Simulation summary

At the r2SCAN+rVV10 with HSE06 band edges level, cubic Rb2PtCl6 (111) on a cubic Rb2SnCl6 (111) substrate shows a valence band offset ΔE_v (positive if lower in Rb2SnCl6) of 0.326 eV and a conduction band offset ΔE_c (positive if lower in Rb2SnCl6) of -0.434 eV. According to r2SCAN+rVV10 with HSE06 band edges, cubic NaBr (100) on a mullite-type Bi2Al4O9 (100) substrate, coincidence cell 2 has a valence band offset ΔE_v (positive if lower in Bi2Al4O9) of -1.39 eV and a conduction band offset ΔE_c (positive if lower in Bi2Al4O9) of 0.0884 eV. At the r2SCAN+rVV10 with HSE06 band edges level, Pnma GdScO3(001) on Pnma LaScO3(001), fit 2 (remark: 4f levels left out) shows a valence band offset ΔE_v (positive if lower in LaScO3) of 0.227 eV and a conduction band offset ΔE_c (positive if lower in LaScO3) of 0.671 eV. According to r2SCAN+rVV10 with HSE06 band edges, β-BeO2H2 (001) on a cubic BAs (110) substrate has a valence band offset ΔE_v (positive if lower in BAs) of -4.82 eV and a conduction band offset ΔE_c (positive if lower in BAs) of 1.03 eV. According to r2SCAN+rVV10 with HSE06 band edges, P4/nmm Bi2OS2(001) on P63/mmc MoSe2(0001) has a valence band offset ΔE_v (positive if lower in MoSe2) of -0.136 eV and a conduction band offset ΔE_c (positive if lower in MoSe2) of -0.598 eV. At the r2SCAN+rVV10 with HSE06 band edges level, F-43m GaSb(110) on P-4m2 InGaAs2(112) [zincblende (110)], fit 2 (remark: not checked against measurements) shows a valence band offset ΔE_v (positive if lower in InGaAs2) of 0.54 eV and a conduction band offset ΔE_c (positive if lower in InGaAs2) of 0.60 eV. According to r2SCAN+rVV10 with HSE06 band edges, rhombohedral RbLuS2 (0001) on an orthorhombic Ta3N5 (001) substrate has a valence band offset ΔE_v (positive if lower in Ta3N5) of 1.95 eV and a conduction band offset ΔE_c (positive if lower in Ta3N5) of 2.95 eV. At the r2SCAN+rVV10 with HSE06 band edges level, cubic CaO (100) on a rhombohedral LiTaO3 (11-20) substrate shows a valence band offset ΔE_v (positive if lower in LiTaO3) of 1.69 eV and a conduction band offset ΔE_c (positive if lower in LiTaO3) of 1.76 eV.